C8H10BaN2O7 (space group C2/c, monoclinic) | r2SCAN+rVV10 | elastic constant (C46) -2.4 GPa
ZrMoN2 (space group P312, trigonal), constrained to the TiMoN2 lattice | TPSS | density of states within about 0.4 eV of the Fermi level 0.272 states/eV per atom
C12H8CdN2O4S (space group P-421m) | r2SCAN+rVV10 | calculated least direct gap 2.13 eV
Li4RuPdGa2 (space group P-4m2, tetragonal) | DFT (r2SCAN) | calculated band gap 0.00 eV
ordered Rb0.5K0.5AgTe (space group P-3m1, trigonal) | hybrid DFT (HSE06) | calculated band gap 1.30 eV
C5H8N2O4S (space group P21/c, monoclinic) | hybrid DFT (HSE06) | calculated least direct gap 4.77 eV | calculated band gap with spin-orbit coupling 4.76 eV
PdInF6 (space group P21/c, monoclinic) | DFT (r2SCAN) | density of states within about 0.4 eV of the Fermi level 0.217 states/eV per atom | energy relative to the P-1 order -59.93 meV/atom
Ba2AgBi3 (space group Pmm2, orthorhombic) | r2SCAN+rVV10 | elastic constant (C44) 0.6 GPa | elastic constant (C55) 9.5 GPa | elastic constant (C66) 15.8 GPa
RuIr5 (space group P4/mmm) | PET-OMat-S (machine-learned potential) | volume 14.4 Å³/atom
beta-Si3N4 (space group P63/m, hexagonal), interstitial oxygen atom neighboring the silicon vacancy | DFT (r2SCAN) (remark: v_Si–O_i(0) can rearrange into a lower defect; v_Si–O_i can rearrange into a lower defect) | metastable transition level above valence band (+1/0) -0.07 eV
Mg2Pt3O8 (space group C2/m, monoclinic), magnesium self-interstitial | r2SCAN with HSE06 band edges (remark: further charges may be stable) | unpaired electrons (charge +2) 0.00 | unpaired electrons (charge +1) 1
BaAu9In2 (space group R-3m, rhombohedral) | DFT (r2SCAN) | absorption of a small sphere in water (400 to 700 nm) 21 μm²/μm³ | absorption of a small sphere in water (700 to 1350 nm) 4.6 μm²/μm³